Calculated properties

GGA-PBEsol run on Ba2ZrRuO6 (space group Fm-3m) finished: unit cell volume = 543.4 Å³, number of atoms in the cell = 40
GGA-PBE run on Pd8PI (space group P-4, No. 81) finished: conventional cell volume (10 atoms) = 165.6 Å³
r2SCAN+rVV10 run on Sc2W7 (space group I4/mmm, No. 139) finished: unit cell volume (18 atoms) = 312.8 Å³
PET-MAD-S 1.6 (machine-learned potential) run on KSrRhF6 (space group P312, No. 149) finished: cell volume V (9 atoms) = 149.3 Å³, volume per atom = 16.58 Å³